HSE12 predicts that MnNiSb2 (space group P-3m1) (remark: not the ground state) has a total spin moment of 5.13 μB/formula unit.
PBE predicts that ScTaFe4 (space group F-43m) has a magnetic moment per formula unit of 6.11 μB.
r2SCAN gives NbCrPt5 (space group Amm2) a total magnetic moment per formula unit of 0.04 μB.
PBEsol predicts that ErRu2GaC (space group Cmcm) (remark: another spin order may be lower) has a total magnetic moment per formula unit of 2.58 μB.
r2SCAN+U gives Ca2AlVO5 (space group Cm) a total magnetic moment of 0.00 μB/formula unit.
r2SCAN+U gives CaMgCrO4F (space group C2/c) a total magnetization of 0.00 μB per formula unit.
N12 gives Fe2Pt3Co (space group C2/m) (remark: another spin order may be lower) a magnetic moment per formula unit of 8.51 μB.
r2SCAN+U gives Zn5Be4Fe3Si6O24 (space group P1) (remark: the magnetic order is undecided) a total spin moment of 4.00 μB/formula unit.
PBE gives CdMnO3 (space group Fd-3m) a total spin moment per formula unit of 0.00 μB.
r2SCAN gives K5MnF9 (space group Pmc21) (remark: another spin order may be lower) a total spin moment per formula unit of 3.0 μB.
r2SCAN+rVV10 gives Hf2As3PS4 (space group R3m) a magnetic moment of 0.00 μB/formula unit.
PBEsol gives NaAu3MnTe4 (space group P-43m) (remark: another spin order may be lower) a total spin moment of 3.02 μB/formula unit.
r2SCAN predicts that La2Cr3Si4 (space group P21/c) has a magnetic moment per formula unit of 0.00 μB.
WC predicts that HfMnCoRh (space group F-43m) (remark: another spin order may be lower) has a total spin moment of 4.95 μB per formula unit.
r2SCAN gives Ta3GaC2 (space group P63/mmc) a magnetic moment per formula unit of 0.00 μB.
r2SCAN gives Hf2Ge (space group I4/mcm) a net moment per formula unit of 0.00 μB.